| Formula | Space group | Functional | Larger of the average electron and hole effective masses [m_0] |
|---|---|---|---|
| As4Br4Cd5Hg3 | Pmm2 | r2SCAN+rVV10 | 0.55 |